DFT results

Q: What does r2SCAN give for silver(I) iodate in Pca2$_{1}$?
A: The unit cell volume (Z = 8) is 625.2 Å³.

Q: What does r2SCAN give for Zn$_{17}$V$_{6}$O$_{32}$ in P$\bar{1}$?
A: The unit cell volume is 594.6 Å³ and the number of atoms in the cell is 55.

Task: estimate the optB88-vdW result for LaTaNbIr$_{2}$ in I$\bar{4}$m2.
Answer: unit cell volume 213.7 Å³, number of formula units Z 2 and volume per atom 21.37 Å³

Task: estimate the vdW-DF-cx result for WRuCu in I4mm.
Answer: unit cell volume 82.26 Å³ and number of formula units Z 2

Task: estimate the MACE-MPA-0 (machine-learned potential) result for τ-manganese aluminum in P4/mmm.
Answer: unit cell volume 26.69 Å³ and number of formula units Z 1

Task: estimate the PBE result for Tl$_{2}$ZrS$_{3}$ in P2$_{1}$/m.
Answer: unit cell volume 322.6 Å³ and number of atoms in the cell 12

Q: What does r2SCAN give for baria in P6$_{3}$/mmc?
A: The unit cell volume (Z = 2) is 99.49 Å³.

Task: estimate the rVV10 result for MnCoNi$_{2}$Al$_{4}$ in P4/mmm.
Answer: unit cell volume 96.77 Å³ and number of atoms in the cell 8

Q: What does PBEsol give for AuCdAlTe$_{3}$ in Cm?
A: The unit cell volume is 372.9 Å³ and the number of formula units Z is 2.

Task: estimate the HSE06 result for Ba$_{3}$Ta$_{4}$ReO$_{15}$ in P4/mbm.
Answer: unit cell volume (Z = 2) 630.2 Å³

Q: What does MACE-MPA-0 (machine-learned potential) give for Li$_{2}$GaVO$_{4}$ in I$\bar{4}$?
A: The unit cell volume (Z = 2) is 185.2 Å³.

Q: What does r2SCAN give for Mo$_{3}$B in P6$_{3}$22?
A: The unit cell volume is 110.3 Å³, the number of atoms in the cell is 8 and the volume per atom is 13.79 Å³.